Computed values

## La₂RhIn₈ (space group P4/mmm, no. 123)
r2SCAN meta-GGA results
cell volume V: 277.3 Å³
number of formula units Z: 1

## SrBeGe (space group P63/mmc)
r2SCAN meta-GGA results
unit cell volume (Z = 2): 132.1 Å³

## Hf₃TiGa₄Sb₄ (space group I4mm, no. 107)
r²SCAN+SOC results
conventional cell volume: 499.6 Å³
number of formula units Z: 2
volume per atom: 20.82 Å³

## Cs₃(AsF₆)F (space group P4/mbm, no. 127)
r2SCAN meta-GGA results
cell volume (Z = 2): 451.2 Å³

## Ta₂NbSe₃ (space group R32, no. 155)
DFT (PBEsol) results
unit cell volume (hexagonal axes, 18 atoms): 309.9 Å³

## CaRh₃SiB (space group P6̄m2, no. 187)
r2SCAN meta-GGA results
unit cell volume: 88.26 Å³
number of formula units Z: 1

## B₂AsSb (space group R3m, no. 160)
PBE+D4 results
conventional cell volume (hexagonal axes): 189.8 Å³
number of formula units Z: 3
volume per atom: 15.82 Å³

## Nd3Fe3Ge7 (space group Amm2)
DFT (PBE) results
cell volume V (26 atoms): 494.0 Å³

## LaIrI (space group P63/mmc)
r²SCAN+rVV10 results
volume of the unit cell: 381.6 Å³
number of atoms in the cell: 12

## SrHgOSe (space group P6₃mc, no. 186)
r2SCAN meta-GGA results
unit-cell volume: 187.7 Å³
number of formula units Z: 2

## ZrGe₂O₆ (space group P3̄1m, no. 162)
r2SCAN meta-GGA results
conventional cell volume (Z = 1): 94.41 Å³
volume per atom: 10.49 Å³

## Fe2O3 (space group Cm)
r²SCAN+U results
unit cell volume (Z = 8): 444.0 Å³